{"formula": "Sc4IrCu2In(11-20) slab", "sg": "R-3m", "case": "4.6 Å thin film", "xc": "DFT-r2SCAN", "work function [eV]": 3.42}
{"formula": "ScRh3(110) slab", "sg": "Pm-3m", "case": "terminated by half a layer of Rh over ScRh", "xc": "DFT-r2SCAN", "work function [eV]": 4.21}
{"formula": "PuGa2", "sg": "P6/mmm", "case": "(10-11) surface, ending in Ga over Pu", "xc": "DFT-r2SCAN", "work function [eV]": 3.56}
{"formula": "DyRhIn5(100) slab", "sg": "P4/mmm", "case": "terminated by 3 In over DyRhIn2", "xc": "DFT-r2SCAN", "work function [eV]": 4.42}
{"formula": "Ba3Rh2RuO9(01-12) slab", "sg": "R3m", "case": "terminated by half a layer of O over BaO", "xc": "DFT-r2SCAN", "work function [eV]": 3.71}
{"formula": "Fe2RuBe2Si3(112) slab", "sg": "P4/mmm", "case": "spin polarisation off", "xc": "DFT-r2SCAN", "work function [eV]": 4.72}
{"formula": "CsBiN(010) slab", "sg": "C2/m", "case": "8.1 Å thin film", "xc": "HSE12s+SOC", "work function [eV]": 2.21}
{"formula": "tetragonal Nb5Ge3(101) slab", "case": "terminated by Nb over Ge", "xc": "DFT-r2SCAN", "work function [eV]": 4.02}
{"formula": "Cu6Zn3Sn3Se4S8(20-1) slab", "sg": "Cm", "case": "terminated by Cu4Se3S (out of Cu6Se4S2) over Zn3Sn3S6", "xc": "DFT-r2SCAN", "work function [eV]": 5.53}
{"formula": "V2CrGe(101) slab", "sg": "P42/mmc", "case": "terminated by 2 V over VCr", "xc": "DFT-r2SCAN", "work function [eV]": 4.48}
{"formula": "Tb2Mo3Si4(001) slab", "sg": "P21/c", "case": "terminated by half a layer of Mo over Tb", "xc": "DFT-r2SCAN", "work function [eV]": 3.43}
{"formula": "Zr3Si", "sg": "P42/n", "case": "(001) surface, ending in Zr over Zr and ZrSi", "xc": "DFT-r2SCAN", "work function [eV]": 3.25}
{"formula": "Zr6N(0001) slab", "sg": "P-31m", "case": "terminated by 3 Zr over N", "xc": "DFT-r2SCAN", "work function [eV]": 4.27}
{"formula": "ordered Sc2In0.5Al0.5", "case": "(11-20)-oriented slab, t ≈ 7 Å, outermost Al atoms replaced with Cd", "xc": "DFT-PBEsol", "work function [eV]": 3.86}
{"formula": "ordered Zr0.5Ti1.5Cu(101) slab", "sg": "P4mm", "case": "terminated by half a layer of Cu over 2 Ti", "xc": "DFT-r2SCAN", "work function [eV]": 3.75}
{"formula": "Mn2Fe2PdNi3(110) slab", "sg": "P4/mmm", "case": "5.6 Å thin film", "xc": "DFT-PBEsol", "work function [eV]": 4.61}
{"formula": "TbNi2P2", "sg": "I4/mmm", "case": "(100) surface, 5.7 Å film", "xc": "DFT-PBEsol", "work function [eV]": 3.95}
{"formula": "Ti7WRu6", "sg": "R-3", "case": "(14-50) surface", "xc": "DFT-r2SCAN", "work function [eV]": 4.50}
{"formula": "YRh5(10-11) slab", "sg": "P6/mmm", "case": "terminated by YRh2 over Rh", "xc": "DFT-r2SCAN", "work function [eV]": 4.18}
{"formula": "KRh2P2(001) slab", "sg": "I4/mmm", "xc": "DFT-r2SCAN", "work function [eV]": 1.14}
{"formula": "Mg4Ag5Bi(110) slab", "sg": "P4/mmm", "case": "7.1 Å thin film", "xc": "DFT (LDA)", "work function [eV]": 3.97}
{"formula": "CaCo4In6(001) slab", "sg": "I-42m", "case": "4.8 Å thin film", "xc": "DFT-PBEsol", "work function [eV]": 4.16}
{"formula": "L12 Ni3Ge(100) slab", "case": "terminated by 2 Ni over NiGe", "xc": "DFT-r2SCAN", "work function [eV]": 4.88}
{"formula": "LaTiBi(111) slab", "sg": "P4/nmm", "xc": "DFT-r2SCAN", "work function [eV]": 3.30}
{"formula": "TiAl5", "sg": "P2/m", "case": "(011) surface", "xc": "DFT-r2SCAN", "work function [eV]": 4.26}
{"formula": "FeSb2", "sg": "Pnnm", "case": "(011) surface, no spin", "xc": "DFT-PBEsol", "work function [eV]": 4.44}
{"formula": "TiFeIrIn(111) slab", "sg": "F-43m", "case": "terminated by Ti over Ir", "xc": "DFT-r2SCAN", "work function [eV]": 3.52}
{"formula": "Sr3Bi2O", "sg": "Cmcm", "case": "(021) surface, ending in O over Sr", "xc": "r2SCAN+rVV10", "work function [eV]": 3.50}
{"formula": "LiScPdSn(110) slab", "sg": "F-43m", "case": "11.4 Å thin film", "xc": "DFT-PBEsol", "work function [eV]": 3.04}
{"formula": "MnRhZn6", "sg": "P4/mmm", "case": "(112) surface", "xc": "DFT-r2SCAN", "work function [eV]": 4.59}
{"formula": "MnGaAl", "sg": "P42/mmc", "case": "(001) surface, ending in GaAl over Mn", "xc": "DFT-r2SCAN", "work function [eV]": 3.76}
{"formula": "Co2Ni3(0001) slab", "sg": "R-3m", "case": "10.0 Å thin film", "xc": "r2SCAN+rVV10", "work function [eV]": 4.86}